Simulation summary

r2SCAN+rVV10 run on amorphous Si86Ti14 oxide (remark: a learned potential made the glass; the cells have voids; this method failed its lab check; its conductivities tend to be low) finished: harmonic Allen-Feldman heat conductivity at 300 K = 0.906 W/(m·K), thermal diffusivity α at 300 K = 0.530 mm²/s